First-principles data

[r2SCAN meta-GGA] NbCr3Ga2C2 in P3m1: optical absorption per unit volume of a small spherical particle in water between 400 and 700 nm = 12 μm²/μm³, optical absorption per unit volume of a small spherical particle in water between 700 and 1350 nm = 4.7 μm²/μm³
[MACE-MPA-0 (machine-learned potential)] FePt2Ni in P4/mmm, ε_[001] = -1.5%, uniaxial: lowest ω_opt(Γ) (< 0 if imaginary) = 108.8 1/cm
[HSE06 hybrid DFT] half-Heusler titanium nickel tin(100) surface, terminated by half a layer of Ni over TiSn, from the bulk band edges: conduction band minimum below the vacuum level = 3.9 eV
[r2SCAN meta-GGA] LaAl2B28 in P1: G = 205 GPa, Young's modulus E = 456 GPa, Poisson's coefficient ν = 0.11, D_calc = 3.25 g/cm³, modulus of hydrostatic compression = 194 GPa, elastic anisotropy (universal index) = 0.06
[r2SCAN meta-GGA] CsZn3F9 in P6/mmm: L* (CIELAB colour) = 65, CIELAB red-green coordinate a* = -13, CIELAB yellow-blue coordinate b* = 31, CIE 1976 a,b chroma = 34
[r2SCAN meta-GGA] Ca2CuO2Cl in R-3m: mean Bader atomic volume of calcium = 12.8 Å3, mean Bader atomic volume of copper = 21.1 Å3, mean Bader atomic volume of oxygen = 16.3 Å3, mean Bader atomic volume of chlorine = 28.8 Å3
[WC] AgZn5 in P4/mmm: density of electronic states g(E) within roughly 0.2 eV on either side of the Fermi level = 0.273 states/eV per atom
[r2SCAN with HSE06 band edges] Ru2Si/InAs(110) interface (remark: this method failed a lab check: a barrier's change between two contacts on one III–V crystal; this method failed a lab check: a barrier's change between two nitrides or other such compounds on Si or Ge): n-type SBH = -0.64 eV, p-type SBH = 0.89 eV
[r2SCAN meta-GGA] Pd3Sb in I4/mmm: resistivity × MFP, worst axis = 25.3 ×10⁻¹⁶ Ω m²
[r2SCAN meta-GGA] MgCdZn4O6 in P3: direction-averaged hole mass mh (harmonic mean) = 0.656 m₀
[HSE06 hybrid DFT] YInW2O8 in P-3m1: D_calc = 4.836 g/cm³, ⟨dNN⟩ = 1.915 Å, a = 6.017 Å, unit-cell edge length c = 7.659 Å, average nearest-neighbor distance at the 6-coordinate Y site = 2.241 Å
[r2SCAN+SOC] GaF3 in Cmcm, electrons: maximum power factor per unit relaxation time (PF/τ) at 300 K = 3.0 ×10¹⁰ W/(m K² s), maximum power factor per unit relaxation time (PF/τ) at 600 K = 8.4 ×10¹⁰ W/(m K² s), maximum power factor per unit relaxation time (PF/τ) at 900 K = 15 ×10¹⁰ W/(m K² s)
[HISS] Ga5NPAs3 in Imm2, (100) surface, 7.6 Å film: conduction band minimum below the vacuum level = 4.2 eV
[r2SCAN+rVV10] AgScI4 in P2/m: ⟨q_Bader⟩(Ag) = 0.39 e, ⟨q_Bader⟩(Sc) = 1.81 e, ⟨q_Bader⟩(I) = -0.55 e
[r2SCAN meta-GGA] PdV4S8 in I-4m2: first-neighbor distance r(V–S) = 2.31 Å, first-neighbor distance r(Pd–S) = 2.32 Å
[the study of adsorption in HSE06 (starting from r2SCAN's structures)] zincite (zinc oxide), (11-20) facet, slab: large: CO adsorption energy (HSE06) = -0.35 eV